1. AgIn3Sb2Te2 [P-4m2]: Boltzmann equation in r2SCAN+rVV10 (remark: without scattering by electrons) lattice thermal conductivity anisotropy ratio κ_max/κ_min at 300 K (BTE, r2SCAN) 1.61, lattice thermal conductivity along the least conductive direction at 300 K (BTE, r2SCAN) 1.94 W/(m K), average lattice thermal conductivity at 300 K (r2SCAN+rVV10) 2.7 W/(m K)
2. Al8BiAs7 [F-43m]: Boltzmann equation in r2SCAN lattice thermal conductivity anisotropy ratio κ_max/κ_min at 300 K (BTE, r2SCAN) 1.00, lattice thermal conductivity along the least conductive direction at 300 K (BTE, r2SCAN) 37.71 W/(m K), mean relative phonon linewidth at 300 K (BTE, r2SCAN) 0.30 %, κ_l,avg (300 K, phonon BTE, r2SCAN) 37.71 W/(m K), mean phonon thermal conductivity κ_ph at 300 K and 20 nm grain size calculated with the r2SCAN functional 5.44 W/(m K)
3. CaGd4ON4 [I4/m]: Boltzmann equation in r2SCAN (remark: without scattering by spins) lattice thermal conductivity anisotropy ratio κ_max/κ_min at 300 K (BTE, r2SCAN) 1.13, lattice thermal conductivity along the least conductive direction at 300 K (BTE, r2SCAN) 7.59 W/(m K), κ_l,avg (300 K, phonon BTE, r2SCAN) 7.91 W/(m K)